Simulation summary

At the r2SCAN+rVV10 level, Ba4P2S (Fd-3m) (at 300 K) shows a lattice thermal conductivity κL of 2.3 W/mK, a phonon thermal conductivity of the isotopically pure crystal of 2.3 W/mK, a lattice thermal conductivity at a grain size of 100 nm of 1.7 W/mK, a lattice thermal diffusivity αL of 2.3 mm²/s, a CV/V of 0.96 MJ/(m³ K) and an anharmonic linewidth/frequency (heat-capacity-weighted, %) of 2.7.
At the r2SCAN+rVV10 level, AcCl3 (P6_3/m) (T/K = 300) shows a lattice thermal conductivity κL of 2.7 W/mK, a phonon thermal conductivity of the isotopically pure crystal of 2.7 W/mK, a lattice thermal conductivity at a grain size of 100 nm of 1.8 W/mK, a lattice thermal diffusivity αL of 1.9 mm²/s, a CV/V of 1.38 MJ/(m³ K) and an anharmonic linewidth/frequency (heat-capacity-weighted, %) of 2.0.
At the r2SCAN+U level, Li2MnSiO4 (Pc) (T/K = 300) shows a lattice thermal conductivity κL of 7.7 W/mK, a phonon thermal conductivity of the isotopically pure crystal of 7.8 W/mK, a lattice thermal conductivity at a grain size of 100 nm of 4.8 W/mK, a lattice thermal diffusivity αL of 2.9 mm²/s, a CV/V of 2.69 MJ/(m³ K) and an anharmonic linewidth/frequency (heat-capacity-weighted, %) of 1.6.
According to r2SCAN, alpha-Na2MoO4 (T/K = 300) has a lattice thermal conductivity κL of 2.8 W/mK, a phonon thermal conductivity of the isotopically pure crystal of 2.8 W/mK, a lattice thermal conductivity at a grain size of 100 nm of 2.3 W/mK, a lattice thermal diffusivity αL of 1.1 mm²/s, a CV/V of 2.43 MJ/(m³ K) and an anharmonic linewidth/frequency (heat-capacity-weighted, %) of 2.9.